| formula | symmetry | case | method | remark | result |
|---|---|---|---|---|---|
| ErPdAs2 | P4/nmm | on the lattice of UPdAs2 | HSE06 hybrid DFT | - | density of states within about 0.2 eV of the Fermi energy 1.085 states/eV per atom; spin polarization ratio near the Fermi energy -59.48 %; highest spin moment of any atom 2.530 μB |
| Al₂Ru₇ | P-3m1, No. 164 | - | WC | - | density of states within about 0.2 eV of the Fermi energy 0.942 states/eV per atom; spin polarization ratio near the Fermi energy -15.05 %; highest spin moment of any atom 0.973 μB |
| AuLaSi (11-20) | P-6m2, No. 187 | film 10.8 angstroms in thickness | r2SCAN meta-GGA | - | density of states within about 0.2 eV of the Fermi energy 0.591 states/eV per atom |
| Zn₂AgRu | Fm-3m, No. 225 | - | HSE06 hybrid DFT | - | density of states within about 0.2 eV of the Fermi energy 0.253 states/eV per atom; average Fermi velocity 7.231 10⁵ m/s; Voigt–Reuss–Hill shear modulus 66.01 GPa; Young's modulus (Voigt–Reuss–Hill average) 172.5 GPa; elastic constant C11 202.0 GPa; elastic constant C12 122.3 GPa |
| Si₅C | I-4m2, No. 119 | at p = 10 GPa | DFT (PBEsol) | - | density of states within about 0.2 eV of the Fermi energy 0.087 states/eV per atom |
| Ga₆NbTi | P4/mmm, No. 123 | using the TiNbAl₆ cell parameters | r2SCAN meta-GGA | - | density of states within about 0.2 eV of the Fermi energy 0.245 states/eV per atom |
| AuPt₅ | P4/mmm, No. 123 | - | DFT-LDA | - | density of states within about 0.2 eV of the Fermi energy 1.431 states/eV per atom |
| Al₂Ir₂FeMnTi₂ | P-4m2, No. 115 | using the Hf₂MnFeIr₂Al₂ cell parameters | rVV10 | - | density of states within about 0.2 eV of the Fermi energy 0.611 states/eV per atom; spin polarization ratio near the Fermi energy -86.62 %; highest spin moment of any atom 1.188 μB; E_MCA (positive: easy axis, negative: easy plane) -0.032 meV per atom; K_u -0.343 MJ/m³; orbital moment of the most magnetic element 0.077 μB |
| LaPd2Si | R-3m | on the lattice of LaPd2Ga | LDA+SOC | - | density of states within about 0.2 eV of the Fermi energy 0.590 states/eV per atom; average Fermi velocity 5.074 10⁵ m/s |
| IrFeYSi₂ | I-4m2, No. 119 | -2% (001) biaxial strain | r2SCAN+rVV10 | - | density of states within about 0.2 eV of the Fermi energy 0.456 states/eV per atom; strain energy per atom 14.07 meV per atom; mean in-plane normal stress in the tension-positive convention -7.209 GPa |
| SnAg₅ | R32, No. 155 | - | DFT (PBEsol) | - | density of states within about 0.2 eV of the Fermi energy 0.264 states/eV per atom; Voigt–Reuss–Hill shear modulus 28.88 GPa; Young's modulus (Voigt–Reuss–Hill average) 79.53 GPa; elastic constant C11 146.9 GPa; elastic constant C12 105.6 GPa; elastic constant C13 74.31 GPa |
| NiPt₃W (110) | C2/c, No. 15 | film 8.4 angstroms in thickness | WC | - | density of states within about 0.2 eV of the Fermi energy 0.999 states/eV per atom |
| LuZr4 | I4/m | - | r2SCAN+SOC | - | density of states within about 0.2 eV of the Fermi energy 1.454 states/eV per atom |
| Al₄IrNiLu₂ | Amm2, No. 38 | -1.5% (010) biaxial strain | r2SCAN meta-GGA | - | density of states within about 0.2 eV of the Fermi energy 0.493 states/eV per atom; strain energy per atom 4.337 meV per atom; mean in-plane normal stress in the tension-positive convention -2.353 GPa |
| Ti2PdNiSi4 | Pm | -2.4% uniaxial strain along [010] | rev-vdW-DF2 | - | density of states within about 0.2 eV of the Fermi energy 0.410 states/eV per atom |
| Heusler FeCo₂Si | - | +5.4% [001]/[110] shear strain | WC | doubtful: the average over energy may be far from the value at the Fermi level itself, and can even change the other way | density of states within about 0.2 eV of the Fermi energy 1.178 states/eV per atom |
| PbTa₈ | I4/mmm, No. 139 | - | HSE06 hybrid DFT | - | density of states within about 0.2 eV of the Fermi energy 0.779 states/eV per atom |
| Hf4PtPd | P4/mmm | - | HSE06 hybrid DFT | - | density of states within about 0.2 eV of the Fermi energy 0.443 states/eV per atom |
| Ag4SnSb | P4/mmm | +1.5% biaxial strain in the (110) plane | PBEsol+SOC | - | density of states within about 0.2 eV of the Fermi energy 0.341 states/eV per atom |
| La3Cu2Zn4 | C2/m | +3.6% shear strain between [100] and [010] | rev-vdW-DF2 | - | density of states within about 0.2 eV of the Fermi energy 0.876 states/eV per atom |
| V₄NbZr | F-43m, No. 216 | - | HSE06 hybrid DFT | - | density of states within about 0.2 eV of the Fermi energy 1.523 states/eV per atom |
| HgSnCd₃Se₅ | R3m, No. 160 | - | WC | - | density of states within about 0.2 eV of the Fermi energy 0.162 states/eV per atom |
| ordered MoSi₀.₅Ge₁.₅ | C2, No. 5 | - | vdW-DF3-opt2 | - | density of states within about 0.2 eV of the Fermi energy 0.247 states/eV per atom |
| Zn₂ZrSc | - | (010) thin film, thickness ≈ 14 Å, indexed as {110} in the underlying cubic cell | optB88-vdW | - | density of states within about 0.2 eV of the Fermi energy 0.920 states/eV per atom |
| Pd₆RhCr | P4/mmm, No. 123 | - | r2SCAN meta-GGA | not the ground state; doubtful | density of states within about 0.2 eV of the Fermi energy 1.159 states/eV per atom; spin polarization ratio near the Fermi energy 56.90 %; Voigt–Reuss–Hill shear modulus 68.25 GPa; Young's modulus (Voigt–Reuss–Hill average) 181.8 GPa; elastic constant C11 298.7 GPa; elastic constant C12 94.23 GPa |
| Ti₂Ta₃CN₄ | P-6m2, No. 187 | - | vdW-DF2 | - | density of states within about 0.2 eV of the Fermi energy 0.519 states/eV per atom; spin polarization ratio near the Fermi energy 9.60 %; highest spin moment of any atom 0.217 μB |
| B19 PtNb | - | +1.8% [010]/[001] shear strain | AM05 | - | density of states within about 0.2 eV of the Fermi energy 0.862 states/eV per atom; average Fermi velocity 3.988 10⁵ m/s |
| Ga₃IrY₂ | Cm, No. 8 | - | DFT-LDA | - | density of states within about 0.2 eV of the Fermi energy 0.559 states/eV per atom |
| BaAu2Zn2 | I4/mmm | - | SOGGA | - | density of states within about 0.2 eV of the Fermi energy 0.452 states/eV per atom |
| ZnPd₅ (10-10) | P-62m, No. 189 | film 12.3 angstroms in thickness | r2SCAN meta-GGA | - | density of states within about 0.2 eV of the Fermi energy 1.513 states/eV per atom |
| Cu₅AgPt₂ | P4/mmm, No. 123 | - | DFT (PBEsol) | - | density of states within about 0.2 eV of the Fermi energy 0.411 states/eV per atom; Voigt–Reuss–Hill shear modulus 59.77 GPa; Young's modulus (Voigt–Reuss–Hill average) 162.3 GPa; elastic constant C11 248.7 GPa; elastic constant C12 154.4 GPa; elastic constant C13 172.7 GPa |
| TaTiGeSi3 | C2 | - | r2SCAN-L | - | density of states within about 0.2 eV of the Fermi energy 0.267 states/eV per atom |